{"formula": "HT-TiPtGe", "case": "(001) biaxial strain, ε = -1.5%", "xc": "DFT-r2SCAN", "ΔE vs. the undeformed cell [meV per atom]": 6.945, "average of the two in-plane principal stresses (tension taken as positive) [GPa]": -4.586}
{"formula": "theta-Al2O3", "case": "point defect C(O), 4i position, fractional coordinates 0.5, 0, 0.76", "xc": "DD-RSH-CAM", "remark": "further charges may be stable", "PL band width W(300 K) for electron capture by the +1 state [eV]": 0.96}
{"formula": "La3CuO6", "sg": "No. 10", "xc": "DFT-r2SCAN", "electron effective mass for density of states calculations [m0]": 4.3, "effective DOS N_c (T = 300 K) [cm^-3]": 2.3e+20, "energy difference between the first and second conduction bands [eV]": 3.35, "hole effective mass [m0]": 2.5, "density-of-states mass m_d* for holes [m0]": 2.9, "effective valence band density of states (300 K) [cm^-3]": 1.2e+20}
{"formula": "Mg4Hg3S6Se", "sg": "No. 160", "xc": "PET-OMat-S (machine-learned potential)", "G_VRH [GPa]": 17.42, "isotropic Young's modulus in the Voigt–Reuss–Hill (VRH) scheme [GPa]": 46.91, "elastic modulus C11 [GPa]": 79.63, "elastic modulus C12 [GPa]": 39.52, "elastic modulus C13 [GPa]": 33.75, "elastic modulus C33 [GPa]": 84.70}
{"formula": "Mg2NiGa", "sg": "P63/mmc", "xc": "DFT-r2SCAN", "formation energy [eV/atom]": -0.26}
{"formula": "bilayer with MoxW1−xSe2 (x = 0.25) on top of MoSeS", "xc": "r²SCAN+rVV10 with HSE06 band edges", "remark": "this method failed a lab check: barrier for holes", "valence band lineup (MoSeS measured from Mo0.25W0.75Se2) [eV]": -0.928}
{"formula": "NdFe4Al8", "sg": "No. 139", "xc": "DFT-r2SCAN", "bulk resistivity times mean free path along the axis where the product is largest [×10⁻¹⁶ Ω m²]": 23.6, "transport spin polarisation [%]": 22}
{"formula": "cubic HfW2O8", "xc": "r²SCAN shifted to the HSE06 gap", "lowest photon energy with direct absorption coefficient α_dir ≥ 10 μm⁻¹ [eV]": 5.55, "α_dir(589 nm) [per μm]": 0.00, "photovoltaic efficiency limit of a 0.5 μm film from direct optical transitions [%]": 0.0}
{"formula": "InTiF6", "sg": "No. 2", "xc": "r²SCAN+U shifted to the HSE06 gap", "static refractive index n(0)": 1.50, "high-frequency dielectric constant": 2.24, "RI at 589 nm": 1.51, "double refraction at long wavelengths": 0.011, "optical anisotropy Δn (589 nm)": 0.012, "Abbe coefficient": 48}
{"formula": "Cu3Sb(PO4)4", "sg": "No. 6", "xc": "DFT-r2SCAN", "electron effective mass m* [m0]": 3.50}
{"formula": "beta-MnNi", "xc": "DFT-r2SCAN", "1D u_rms(Mn) at 0 K [Å]": 0.040, "1D u_rms(Ni) at 0 K [Å]": 0.040}
{"formula": "Mn3Pd12Ge", "sg": "No. 123", "xc": "DFT-r2SCAN", "volume dependence of the magnetic moment, ∂ln m/∂ln V": 0.35, "bulk modulus [GPa]": 165}
{"formula": "C22H34Co2N2O20", "sg": "No. 2", "case": "(100) slab, top layer O (out of CO), then half a layer of H, O, CO, half a layer of H, H, C (out of CO) and C, from the bulk band edges", "xc": "r²SCAN+rVV10", "VBM depth below vacuum [eV]": 5.75}
{"formula": "Li2HfTiPt2In2", "sg": "No. 115", "xc": "DFT-r2SCAN", "average net Bader charge per Li atom [e]": 0.84, "average net Bader charge per Hf atom [e]": 1.57, "average net Bader charge per Ti atom [e]": 1.37, "average net Bader charge per Pt atom [e]": -2.28, "average net Bader charge per In atom [e]": -0.03}
{"formula": "CaMgAgGe2", "sg": "I-4m2", "xc": "DFT-r2SCAN", "L* value": 73, "color coordinate a*": 0.00, "CIE 1976 b* coordinate": -2, "colour coordinate C* (CIELAB)": 2}
{"formula": "Sc2Pd4ZnSn", "sg": "No. 166", "xc": "DFT-r2SCAN", "bulk resistivity times mean free path along the axis where the product is largest [×10⁻¹⁶ Ω m²]": 23.8}
{"formula": "Y11Zn4Al9", "sg": "Cmmm", "xc": "DFT-r2SCAN", "Al–Al nearest-neighbor distance [Å]": 2.86, "nearest-neighbour Zn–Al distance [Å]": 2.86, "nearest-neighbour Y–Zn distance [Å]": 2.88, "nearest-neighbour Y–Al distance [Å]": 3.13}
{"formula": "Ca3Ag7Ge4", "sg": "No. 12", "xc": "DFT-r2SCAN", "average net Bader charge per Ca atom [e]": 1.42, "average net Bader charge per Ag atom [e]": -0.32, "average net Bader charge per Ge atom [e]": -0.50}
{"formula": "chalcopyrite CuAlSe2", "case": "point defect Ag(Al), substitution level 1/8", "xc": "vdW-DF2", "remark": "doubtful: it includes the strain energy of another functional's geometry", "ΔE_sub [eV]": 2.57}
{"formula": "In2AsSb", "sg": "Cm", "xc": "DFT-PBEsol", "energy difference ΔE with respect to the Pmc21 ordered configuration [meV per atom]": 11.31}
{"formula": "InB4PSb3As", "sg": "No. 1", "xc": "DFT-PBEsol", "remark": "doubtful", "average high-frequency dielectric constant": 14.93, "orientationally averaged refractive index in the long-wavelength limit": 3.864}
{"formula": "PtP2S6", "sg": "C2", "xc": "r²SCAN and r²SCAN+rVV10", "remark": "signs depend on the cell's orientation", "electro-optic coefficient r52 [pm/V]": -0.07, "electro-optic coefficient r63 [pm/V]": -0.02}
{"formula": "Na2BaCeF8", "sg": "I-4m2", "xc": "DFT-r2SCAN", "F 2p PDOS per atom integrated over occupied states": 5.6, "mean energy of the filled fluorine 2p states measured from the valence band edge [eV]": -1.13}
{"formula": "Nd3Ga5O12 garnet", "xc": "DFT-r2SCAN", "electron effective mass m* [m0]": 0.35}